Calculated properties

Task: estimate the DFT-r2SCAN result for monoclinic Li2CaLuMgAlN4 (No. 14).
Answer: unit cell volume 450.4 Å³ and number of formula units Z 4

Task: estimate the r²SCAN+rVV10 result for orthorhombic SnRu2Se4 (tin ruthenium selenide) (No. 62).
Answer: cell volume (28 atoms) 590.0 Å³ and volume per atom 21.07 Å³

Task: estimate the DFT-PBEsol result for PdPt5NiSn (Pmmm).
Answer: volume of the unit cell 119.6 Å³, number of formula units Z 1 and volume per atom 14.95 Å³

Q: What does DFT-r2SCAN give for orthorhombic LaAu intermetallic (No. 63)?
A: The unit-cell volume is 221.5 Å³ and the number of atoms in the cell is 8.

Task: estimate the DFT (LDA) result for trigonal VMoS3Se (No. 156).
Answer: unit-cell volume 103.1 Å³ and number of formula units Z 1

Q: What does DFT-PBEsol give for monoclinic Pt2Ni2SiGe3 (No. 6)?
A: The unit cell volume is 115.1 Å³ and the number of formula units Z is 1.

Task: estimate the PET-OMat-S (machine-learned potential) result for orthorhombic HfZr6In intermetallic (No. 38).
Answer: unit cell volume 1100 Å³ and number of formula units Z 6

Task: estimate the DFT-r2SCAN result for rhombohedral CsScSeTe (No. 160).
Answer: unit cell volume (hexagonal axes, Z = 3) 393.5 Å³ and volume per atom 32.79 Å³

Q: What does r²SCAN+rVV10 give for tetragonal Nb4CoAs (niobium cobalt arsenide) (No. 124)?
A: The unit cell volume (12 atoms) is 194.2 Å³.

Q: What does MACE-MPA-0 (machine-learned potential) give for ZrGeSi2O8 (R3m)?
A: The unit cell volume (hexagonal axes, Z = 3) is 773.1 Å³.

Task: estimate the DFT (LDA) result for rhombohedral Al2S3 (aluminum sulfide) (No. 167).
Answer: cell volume V (hexagonal axes, 30 atoms) 507.1 Å³

Q: What does DFT-r2SCAN give for TlAg2RhF6 (R-3)?
A: The cell volume V (hexagonal axes, Z = 3) is 468.9 Å³ and the volume per atom is 15.63 Å³.

Task: estimate the OFR2 result for AlB2-type scandium diboride.
Answer: cell volume 30.10 Å³, number of atoms in the cell 3 and volume per atom 10.03 Å³

Task: estimate the DFT-r2SCAN result for orthorhombic BaSrRu2O6 (barium strontium ruthenium oxide) (No. 51).
Answer: cell volume V (20 atoms) 251.0 Å³

Q: What does GFN1-xTB (tight binding) give for monoclinic Ga5AlN6 (gallium aluminum nitride) (No. 8)?
A: The unit-cell volume is 308.4 Å³ and the number of formula units Z is 2.

Q: What does r²SCAN+rVV10 give for hexagonal Ba3La5Ga12 intermetallic (No. 187)?
A: The conventional cell volume is 565.2 Å³ and the number of atoms in the cell is 20.

Q: What does DFT-PBEsol give for orthorhombic Sc2GeSe (No. 69)?
A: The volume of the conventional unit cell (Z = 16) is 1285 Å³ and the volume per atom is 20.08 Å³.

Task: estimate the DFT-HSE06 result for trigonal BaBi2O6 (barium bismuth oxide) (No. 162).
Answer: conventional cell volume (9 atoms) 155.9 Å³ and volume per atom 17.32 Å³

Q: What does DFT-PBEsol give for tetragonal Pd5Ag2As (palladium silver arsenide) (No. 139)?
A: The volume of the conventional unit cell (Z = 2) is 242.5 Å³.

Q: What does SevenNet-l3i5+D3(BJ) (machine-learned potential) give for tetragonal Pb2TiSnO6 (lead titanium tin oxide) (No. 123)?
A: The volume of the unit cell is 130.3 Å³, the number of atoms in the cell is 10 and the volume per atom is 13.03 Å³.

Task: estimate the DFT-r2SCAN result for monoclinic TaCo4Ge4 (tantalum cobalt germanide) (No. 12).
Answer: cell volume V 236.7 Å³ and number of atoms in the cell 18

Q: What does DFT-r2SCAN give for orthorhombic La2Ni8Sb (lanthanum nickel antimonide) (No. 38)?
A: The cell volume is 347.2 Å³ and the number of atoms in the cell is 22.

Q: What does r²SCAN+U give for monoclinic Na3LiNiSeO6 (No. 5)?
A: The unit cell volume (24 atoms) is 241.2 Å³.

Q: What does PET-OMat-S (machine-learned potential) give for monoclinic In2SiBi2 (No. 12)?
A: The unit cell volume (20 atoms) is 588.6 Å³ and the volume per atom is 29.43 Å³.

Q: What does DFT-r2SCAN give for tetragonal V5WRu2 intermetallic (No. 139)?
A: The cell volume (16 atoms) is 216.6 Å³.

Task: estimate the PET-OMAD-S (machine-learned potential) result for 33R-SiC (R3m).
Answer: unit-cell volume (hexagonal axes, 66 atoms) 683.1 Å³

Q: What does DFT-r2SCAN give for cubic Ni2FeGa intermetallic (No. 225)?
A: The volume of the unit cell (Z = 4) is 185.9 Å³ and the volume per atom is 11.62 Å³.

Q: What does DFT-r2SCAN give for cubic Zr2FeCo intermetallic (No. 225)?
A: The conventional cell volume (Z = 4) is 262.1 Å³.

Q: What does DFT-r2SCAN give for hexagonal Nb2RuCu3 intermetallic (No. 194)?
A: The unit cell volume (Z = 2) is 168.1 Å³.

Q: What does PET-OMat-S (machine-learned potential) give for InScAlN3 (P3m1)?
A: The volume of the conventional unit cell is 164.9 Å³ and the number of formula units Z is 2.

Task: estimate the r²SCAN+U result for tetragonal Mg30NiCrO32 (magnesium nickel chromium oxide) (No. 123).
Answer: volume of the conventional unit cell (64 atoms) 597.1 Å³

Task: estimate the DFT-r2SCAN result for RhZn2 (Cmcm).
Answer: cell volume V (12 atoms) 161.3 Å³